Simulation summary

Calculations on monoclinic K₄Tl₃CsS₄ (Pm, no. 6) with GGA-PBEsol yield an optical absorption threshold at 10 per micron of 2.346 eV, a spectral reflectance at 589 nm of 26.84 %, an optical constant n at 589 nm of 3.127, an imaginary part of the refractive index at 589 nm of 0.257, an optical constant n at 193 nm of 1.231 and an imaginary part of the refractive index at 193 nm of 1.088.
Calculations on orthorhombic MgHg₃CdSe₅ (Imm2, no. 44) (at 4.5 GPa) with EV93 yield an optical absorption threshold at 10 per micron of 2.181 eV, a spectral reflectance at 589 nm of 25.86 %, an optical constant n at 589 nm of 3.006 and an imaginary part of the refractive index at 193 nm of 1.664.